DFT results

Task: estimate the r2SCAN result for BaAg2AuZn (space group Imm2).
Answer: principal EFG component V_zz at the Ba site 3.09 ×10²¹ V/m², electric field gradient asymmetry η at the barium nucleus 0.31, Ba NQCC (absolute value) 17.6 MHz, highest zero-field quadrupole resonance frequency of the Ba nuclei 8.95 MHz, principal EFG component V_zz at the Zn site -1.44 ×10²¹ V/m² and electric field gradient asymmetry η at the zinc nucleus 0.77

Q: What does r2SCAN give for Sr2RhPt3In4 (space group P-4m2)?
A: The principal EFG component V_zz at the Sr site is 1.56 ×10²¹ V/m², the electric field gradient asymmetry η at the strontium nucleus is 0.10, the Sr NQCC (absolute value) is 11.5 MHz, the highest zero-field quadrupole resonance frequency of the Sr nuclei is 1.92 MHz and the electric field gradient asymmetry η at the rhodium nucleus is 0.00.

Task: estimate the r2SCAN result for SrBeAsH (space group P3m1).
Answer: principal EFG component V_zz at the H site 0.58 ×10²¹ V/m², electric field gradient asymmetry η at the hydrogen nucleus 0.00, H NQCC (absolute value) 0.040 MHz and highest zero-field quadrupole resonance frequency of the H nuclei 0.030 MHz

Task: estimate the r2SCAN result for Ca5Ag2Zn (space group I4/mcm).
Answer: principal EFG component V_zz at the Ag site -4.50 ×10²¹ V/m², electric field gradient asymmetry η at the silver nucleus 0.01, principal EFG component V_zz at the Zn site -0.40 ×10²¹ V/m², electric field gradient asymmetry η at the zinc nucleus 0.00, Zn NQCC (absolute value) 1.19 MHz and highest zero-field quadrupole resonance frequency of the Zn nuclei 0.356 MHz

Task: estimate the r2SCAN+rVV10 result for Cs3Ta2AsS11 (space group P2_1/c).
Answer: principal EFG component V_zz at the As site -18.9 ×10²¹ V/m², electric field gradient asymmetry η at the arsenic nucleus 0.48, As NQCC (absolute value) 142 MHz and highest zero-field quadrupole resonance frequency of the As nuclei 73.9 MHz

Q: What does r2SCAN give for FrPdAtO6 (space group P312)?
A: The principal EFG component V_zz at the Fr site is -37.4 ×10²¹ V/m², the electric field gradient asymmetry η at the francium nucleus is 0.00, the principal EFG component V_zz at the At site is 14.6 ×10²¹ V/m², the electric field gradient asymmetry η at the astatine nucleus is 0.00, the principal EFG component V_zz at the O site is -15.1 ×10²¹ V/m² and the electric field gradient asymmetry η at the oxygen nucleus is 0.61.

Task: estimate the r2SCAN result for ZrRu6P4 (space group P-6m2).
Answer: principal EFG component V_zz at the Zr site -3.16 ×10²¹ V/m², electric field gradient asymmetry η at the zirconium nucleus 0.00, Zr NQCC (absolute value) 13.4 MHz and highest zero-field quadrupole resonance frequency of the Zr nuclei 4.03 MHz

Task: estimate the r2SCAN+rVV10 result for Li2AgCuBr4 (space group Pmn2_1).
Answer: principal EFG component V_zz at the Cu site -0.42 ×10²¹ V/m², electric field gradient asymmetry η at the copper nucleus 0.38, Cu NQCC (absolute value) 2.23 MHz and highest zero-field quadrupole resonance frequency of the Cu nuclei 1.14 MHz

Q: What does r2SCAN give for Cs2NaFe(CN)6 (dicesium sodium ferricyanide) (space group P2_1/c)?
A: The principal EFG component V_zz at the Cs site is -2.36 ×10²¹ V/m², the electric field gradient asymmetry η at the cesium nucleus is 0.45, the Cs NQCC (absolute value) is 0.195 MHz, the highest zero-field quadrupole resonance frequency of the Cs nuclei is 0.041 MHz, the principal EFG component V_zz at the Na site is -0.166 ×10²¹ V/m² and the electric field gradient asymmetry η at the sodium nucleus is 0.88.

Task: estimate the r2SCAN result for LaYIn (space group I4mm).
Answer: principal EFG component V_zz at the Y site 4.23 ×10²¹ V/m², electric field gradient asymmetry η at the yttrium nucleus 0.00, principal EFG component V_zz at the In site -6.19 ×10²¹ V/m², electric field gradient asymmetry η at the indium nucleus 0.00, In NQCC (absolute value) 116 MHz and highest zero-field quadrupole resonance frequency of the In nuclei 19.3 MHz

Q: What does r2SCAN give for RhIr(BO3)2 (space group R-3)?
A: The principal EFG component V_zz at the O site is -12.1 ×10²¹ V/m², the electric field gradient asymmetry η at the oxygen nucleus is 0.15, the O NQCC (absolute value) is 7.47 MHz and the highest zero-field quadrupole resonance frequency of the O nuclei is 2.23 MHz.

Task: estimate the r2SCAN result for Sc3PTe (space group P2_1/m).
Answer: principal EFG component V_zz at the P site 1.81 ×10²¹ V/m², electric field gradient asymmetry η at the phosphorus nucleus 0.34, principal EFG component V_zz at the Te site 11.2 ×10²¹ V/m² and electric field gradient asymmetry η at the tellurium nucleus 0.33